DFT results

Bi2ZnCaSr (Cmc21), hole-type charge carriers / r²SCAN + spin-orbit coupling (remark: The undoped crystal's own electrons and holes change the coefficient by 10 μV/K or more up to 10¹⁹ per cm³ at 300 K, up to 10²⁰ at 600 K and up to 10²⁰ at 900 K, and the second set's often at heavier doping and lower temperature too. Those values, of which some even have their sign reversed, hang on the overlap, and on giving electrons and holes the same relaxation time. r2SCAN can close a real gap. HSE06 gives these bands no gap) / thermopower S with 1e+18 carriers/cm³ at 900 K: -21 μV/K / thermopower S with 1e+19 carriers/cm³ at 900 K: -13 μV/K / thermopower S with 1e+20 carriers/cm³ at 900 K: 56 μV/K / thermopower S with 1e+21 carriers/cm³ at 900 K: 46 μV/K
δ-aluminium hydroxide, hole-type charge carriers / r²SCAN + spin-orbit coupling (remark: The holes are so heavy that they may hop rather than move in bands, which the calculation assumes) / thermopower S with 1e+18 carriers/cm³ at 900 K: 921 μV/K / thermopower S with 1e+19 carriers/cm³ at 900 K: 723 μV/K / thermopower S with 1e+20 carriers/cm³ at 900 K: 524 μV/K / thermopower S with 1e+21 carriers/cm³ at 900 K: 326 μV/K
La2MoO6 (I-42m), electrons / r²SCAN + spin-orbit coupling / thermopower S with 1e+18 carriers/cm³ at 900 K: -850 μV/K / thermopower S with 1e+19 carriers/cm³ at 900 K: -652 μV/K / thermopower S with 1e+20 carriers/cm³ at 900 K: -453 μV/K / thermopower S with 1e+21 carriers/cm³ at 900 K: -253 μV/K
VGa3O7 (R3m), hole-type charge carriers / HSE06 + spin-orbit coupling / thermopower S with 1e+18 carriers/cm³ at 900 K: 830 μV/K / thermopower S with 1e+19 carriers/cm³ at 900 K: 632 μV/K / thermopower S with 1e+20 carriers/cm³ at 900 K: 434 μV/K / thermopower S with 1e+21 carriers/cm³ at 900 K: 240 μV/K
TlAlF4 (thallium tetrafluoroaluminate) (I4/mcm), hole-type charge carriers / HSE06 + spin-orbit coupling / thermopower S with 1e+18 carriers/cm³ at 900 K: 810 μV/K / thermopower S with 1e+19 carriers/cm³ at 900 K: 612 μV/K / thermopower S with 1e+20 carriers/cm³ at 900 K: 414 μV/K / thermopower S with 1e+21 carriers/cm³ at 900 K: 215 μV/K
hexagonal yttrium oxysulphide (P-3m1), hole-type charge carriers / r²SCAN + spin-orbit coupling / thermopower S with 1e+18 carriers/cm³ at 900 K: 739 μV/K / thermopower S with 1e+19 carriers/cm³ at 900 K: 541 μV/K / thermopower S with 1e+20 carriers/cm³ at 900 K: 344 μV/K / thermopower S with 1e+21 carriers/cm³ at 900 K: 153 μV/K
Cs2SiS3 (C2/m), electron transport / r²SCAN + spin-orbit coupling / thermopower S with 1e+18 carriers/cm³ at 900 K: -686 μV/K / thermopower S with 1e+19 carriers/cm³ at 900 K: -487 μV/K / thermopower S with 1e+20 carriers/cm³ at 900 K: -290 μV/K / thermopower S with 1e+21 carriers/cm³ at 900 K: -102 μV/K
SnAg2SrSe2S2 (C2), hole-type charge carriers / HSE06 + spin-orbit coupling / thermopower S with 1e+18 carriers/cm³ at 900 K: 496 μV/K / thermopower S with 1e+19 carriers/cm³ at 900 K: 330 μV/K / thermopower S with 1e+20 carriers/cm³ at 900 K: 152 μV/K
Ge3N4 (P31c), electrons / HSE06 + spin-orbit coupling / thermopower S with 1e+18 carriers/cm³ at 900 K: -471 μV/K / thermopower S with 1e+19 carriers/cm³ at 900 K: -276 μV/K / thermopower S with 1e+20 carriers/cm³ at 900 K: -110 μV/K
layered double perovskite CdCs4Sb2Cl12, electron transport / r²SCAN + spin-orbit coupling / thermopower S with 1e+18 carriers/cm³ at 900 K: -635 μV/K / thermopower S with 1e+19 carriers/cm³ at 900 K: -436 μV/K / thermopower S with 1e+20 carriers/cm³ at 900 K: -240 μV/K / thermopower S with 1e+21 carriers/cm³ at 900 K: -43 μV/K
VTaO5 (P21/c), electron transport / HSE06 / thermopower S with 1e+18 carriers/cm³ at 900 K: -625 μV/K / thermopower S with 1e+19 carriers/cm³ at 900 K: -427 μV/K / thermopower S with 1e+20 carriers/cm³ at 900 K: -236 μV/K / thermopower S with 1e+21 carriers/cm³ at 900 K: -73 μV/K
YN (P63/mmc), electrons / r²SCAN + spin-orbit coupling / thermopower S with 1e+18 carriers/cm³ at 900 K: -581 μV/K / thermopower S with 1e+19 carriers/cm³ at 900 K: -389 μV/K / thermopower S with 1e+20 carriers/cm³ at 900 K: -201 μV/K / thermopower S with 1e+21 carriers/cm³ at 900 K: -66 μV/K